FeCo8Ir2 (C2/m) by r²SCAN => field gradient Vzz (Fe) 1.29 ×10²¹ V/m²
SnAuYS$_{3}$ (Pnma) by r²SCAN => field gradient Vzz (Y) 5.55 ×10²¹ V/m², field gradient's asymmetry (Y) 0.12, field gradient Vzz (Sn) -9.44 ×10²¹ V/m², field gradient's asymmetry (Sn) 0.83
InPt$_{2}$Ce$_{2}$ (P4/mbm) by r²SCAN => field gradient Vzz (In) 7.30 ×10²¹ V/m², field gradient's asymmetry (In) 0.00, quadrupole coupling size (In) 136 MHz, highest NQR line (In) 22.7 MHz
CuNiYLa (Amm2) by r²SCAN => field gradient Vzz (Ni) 4.36 ×10²¹ V/m², field gradient's asymmetry (Ni) 0.06, quadrupole coupling size (Ni) 17.1 MHz, highest NQR line (Ni) 8.55 MHz, field gradient Vzz (Cu) -5.48 ×10²¹ V/m², field gradient's asymmetry (Cu) 0.13
Ag$_{2}$YCa (P4/mmm) by r²SCAN => field gradient Vzz (Ca) -1.03 ×10²¹ V/m², field gradient's asymmetry (Ca) 0.00, quadrupole coupling size (Ca) 1.01 MHz, highest NQR line (Ca) 0.217 MHz, field gradient Vzz (Y) 0.64 ×10²¹ V/m², field gradient's asymmetry (Y) 0.00
Rh$_{4}$YLaGe$_{4}$ (P4/mmm) by r²SCAN => field gradient Vzz (Rh) -2.54 ×10²¹ V/m², field gradient's asymmetry (Rh) 0.03
Al$_{2}$Pt$_{2}$HfMg (P-3m1) by r²SCAN => field gradient Vzz (Mg) -1.24 ×10²¹ V/m², field gradient's asymmetry (Mg) 0.00, quadrupole coupling size (Mg) 5.94 MHz, highest NQR line (Mg) 1.78 MHz, field gradient's asymmetry (Hf) 0.00
IrMgF$_{6}$ (P312) by r²SCAN => field gradient Vzz (Mg) -0.37 ×10²¹ V/m², field gradient's asymmetry (Mg) 0.00, quadrupole coupling size (Mg) 1.78 MHz, highest NQR line (Mg) 0.534 MHz, field gradient Vzz (F) 17.5 ×10²¹ V/m², field gradient's asymmetry (F) 0.15
InCoTlCl$_{6}$ (C2) by r2SCAN+U+rVV10 => field gradient Vzz (Tl) -5.63 ×10²¹ V/m², field gradient's asymmetry (Tl) 0.02, field gradient Vzz (Co) 8.24 ×10²¹ V/m², field gradient's asymmetry (Co) 0.24, quadrupole coupling size (Co) 83.7 MHz, highest NQR line (Co) 17.8 MHz
AgMnY$_{2}$ (P4/mmm) by r²SCAN => field gradient Vzz (Ag) -5.73 ×10²¹ V/m², field gradient's asymmetry (Ag) 0.00
double perovskite MoErSr$_{2}$O$_{6}$ by r2SCAN+U => field gradient Vzz (Sr) -4.82 ×10²¹ V/m², field gradient's asymmetry (Sr) 0.51, quadrupole coupling size (Sr) 35.6 MHz, highest NQR line (Sr) 5.80 MHz, field gradient Vzz (Mo) 9.64 ×10²¹ V/m², field gradient's asymmetry (Mo) 0.22
SrCaPd2Ga2 (P-3m1) by r²SCAN => field gradient Vzz (Sr) -4.49 ×10²¹ V/m², field gradient's asymmetry (Sr) 0.00, quadrupole coupling size (Sr) 33.1 MHz, highest NQR line (Sr) 5.52 MHz, field gradient Vzz (Ca) -0.89 ×10²¹ V/m², field gradient's asymmetry (Ca) 0.00
In$_{4}$CoSr (Pmma) by r²SCAN => field gradient Vzz (Sr) -3.22 ×10²¹ V/m², field gradient's asymmetry (Sr) 0.91, quadrupole coupling size (Sr) 23.7 MHz, highest NQR line (Sr) 3.68 MHz, field gradient Vzz (Co) 1.20 ×10²¹ V/m², field gradient's asymmetry (Co) 0.39
Ba5GaI5 (C2/m) by r2SCAN+rVV10 => field gradient Vzz (Ga) 2.52 ×10²¹ V/m², field gradient's asymmetry (Ga) 0.53, quadrupole coupling size (Ga) 10.4 MHz, highest NQR line (Ga) 5.45 MHz
KNa2InCl4 (P2/m) by r2SCAN+rVV10 => field gradient Vzz (K) -1.43 ×10²¹ V/m², field gradient's asymmetry (K) 0.02, quadrupole coupling size (K) 2.09 MHz, highest NQR line (K) 1.05 MHz, field gradient Vzz (In) -1.79 ×10²¹ V/m², field gradient's asymmetry (In) 0.38
MoWBiNaO$_{8}$ (I-4) by r²SCAN => field gradient Vzz (Na) -0.28 ×10²¹ V/m², field gradient's asymmetry (Na) 0.00, quadrupole coupling size (Na) 0.716 MHz, highest NQR line (Na) 0.358 MHz, field gradient Vzz (Bi) -2.29 ×10²¹ V/m², field gradient's asymmetry (Bi) 0.00